Computed values

triclinic Sr$_3$WO$_6$ (space group P1, No. 1)
functional: r2SCAN+U
calculated direct gap E$_g$^dir: 3.60 eV

CdZnS2 (space group R3m)
functional: HSE06 hybrid DFT
calculated direct gap E$_g$^dir: 2.43 eV
calculated band gap with SOC: 2.42 eV

triclinic YVS$_4$ (space group P$\bar{1}$, No. 2)
functional: HSE06 hybrid DFT
calculated direct gap E$_g$^dir: 2.37 eV
calculated band gap with SOC: 2.22 eV

LuYCr2O8 (space group F222)
functional: HSE06 hybrid DFT
calculated direct gap E$_g$^dir: 2.31 eV

rhombohedral AgAsO$_3$ (space group R$\bar{3}$, No. 148)
functional: HSE06 hybrid DFT
calculated direct gap E$_g$^dir: 2.21 eV

monoclinic KGdMgS$_3$ (space group P2$_1$/m, No. 11)
functional: HSE06 hybrid DFT
calculated direct gap E$_g$^dir: 3.74 eV

CuCdBr4 (space group P21/c)
functional: HSE06 hybrid DFT
calculated direct gap E$_g$^dir: 2.13 eV

orthorhombic Ca$_4$(CN$_2$)N$_2$ (space group Pnma, No. 62)
functional: GW (G0W0@r2SCAN)
calculated direct gap E$_g$^dir: 3.05 eV
spectral weight of the quasiparticle peak at the VBM: 0.74
quasiparticle renormalization factor Z at the CBM: 0.81

orthorhombic Li$_2$(SH)(SeH) (space group Pmc2$_1$, No. 26)
functional: r2SCAN meta-GGA
calculated direct gap E$_g$^dir: 3.49 eV

UTl3Se4 (space group P2/c)
functional: r2SCAN+rVV10
calculated direct gap E$_g$^dir: 0.75 eV
calculated band gap with SOC: 0.61 eV

monoclinic CrP$_2$O$_7$ (space group P2$_1$, No. 4)
functional: HSE06 hybrid DFT
calculated direct gap E$_g$^dir: 2.09 eV

triclinic AgMo$_3$O$_4$(PO$_4$)$_3$ (space group P$\bar{1}$, No. 2)
functional: HSE06 hybrid DFT
calculated direct gap E$_g$^dir: 2.19 eV

orthorhombic CsVO$_3$ (space group Pbcm, No. 57)
functional: HSE06 hybrid DFT
calculated direct gap E$_g$^dir: 4.75 eV
calculated band gap with SOC: 4.70 eV
experiment: optical gap = 3.37 eV (powder, indirect, Tauc plot)

monoclinic DyICl$_2$ (space group C2/m, No. 12)
functional: HSE06 hybrid DFT
remark: 4f levels left out
calculated direct gap E$_g$^dir: 4.60 eV

Cs2YbBr2F2 (space group I4/mmm)
functional: HSE06 hybrid DFT
calculated direct gap E$_g$^dir: 2.91 eV
calculated band gap with SOC: 2.26 eV
calculated minimum direct band gap with spin-orbit coupling: 2.26 eV

FePTe (space group P21/c)
functional: r2SCAN meta-GGA
calculated direct gap E$_g$^dir: 1.08 eV
calculated band gap with SOC: 1.02 eV

triclinic Pb$_2$SiO$_4$ (space group P$\bar{1}$, No. 2)
functional: HSE06 hybrid DFT
calculated direct gap E$_g$^dir: 3.63 eV
calculated band gap with SOC: 3.51 eV
calculated minimum direct band gap with spin-orbit coupling: 3.51 eV

NaSrAsS4 (space group Ama2)
functional: HSE06 hybrid DFT
calculated direct gap E$_g$^dir: 2.75 eV

Si
functional: HSE06 hybrid DFT
calculated direct gap E$_g$^dir: 3.31 eV
D$_{calc}$: 2.32 g/cm³
formation energy ΔE$_{cp}$ relative to the most competing phases: 0 meV atom⁻¹
experiment: smallest direct gap = 3.4 eV (298 K, at Γ), density = 2.33 g/cm³ (diamond type)

rhombohedral La$_3$CeO$_6$ (space group R$\bar{3}$, No. 148)
functional: HSE06 hybrid DFT
calculated direct gap E$_g$^dir: 2.30 eV

hexagonal Sr$_3$Te$_2$O$_9$ (space group P6$_3$/mmc, No. 194)
functional: HSE06 hybrid DFT
calculated direct gap E$_g$^dir: 4.30 eV
calculated band gap with SOC: 4.30 eV
calculated minimum direct band gap with spin-orbit coupling: 4.30 eV

cubic NaSbF$_6$ (space group Fm$\bar{3}$m, No. 225)
functional: HSE06 hybrid DFT
calculated direct gap E$_g$^dir: 7.71 eV
calculated band gap with SOC: 7.70 eV
calculated minimum direct band gap with spin-orbit coupling: 7.70 eV

cubic EuInF$_6$ (space group Fm$\bar{3}$m, No. 225)
functional: HSE06 hybrid DFT
calculated direct gap E$_g$^dir: 5.09 eV

orthorhombic BaCdPo$_2$ (space group Pnma, No. 62)
functional: HSE06+D3
calculated direct gap E$_g$^dir: 1.08 eV
calculated band gap with SOC: 0.37 eV
D$_{calc}$: 7.71 g/cm³
formation energy ΔE$_{cp}$ relative to the most competing phases: 20 meV atom⁻¹